DFT results

CsCl-type LiPd, (111) plane strained biaxially by +2% | LDA | lowest zone-centre optic mode frequency (negative when imaginary): 379.4 1/cm
VCrAs4 (Cm) | r²SCAN | d(log moment)/d(log volume): 3.10 | B: 94.4 GPa
chalcopyrite CdGeAs2 (I-42d) | r2SCAN+rVV10 | κ_ph,a (300 K, r2SCAN BTE): 6.99 W/mK | lattice contribution to the thermal conductivity along b at 300 K (Boltzmann transport, r2SCAN meta-GGA): 6.99 W/mK | lattice thermal conductivity along the c axis at 300 K (BTE, r2SCAN): 7.06 W/mK | r2SCAN BTE mean free path Λ_50 at 50% thermal conductivity accumulation at 300 K: 232.1 nm | lattice contribution to the thermal conductivity at 300 K (directional average, single isotope per element, r2SCAN + BTE): 7.09 W/mK | four-phonon contribution to the total scattering rate of heat-carrying phonons at 300 K (BTE, r2SCAN): 14.9 %; vs measured: thermal conductivity 4.18 W/(m K) (single crystal, in the basal plane), thermal conductivity 4.18 W/(m K)
Sr2ZrTe4 (011) (Pbam), Te termination above Sr, from the bulk band edges | HSE | surface ionization potential (IP): 4.60 eV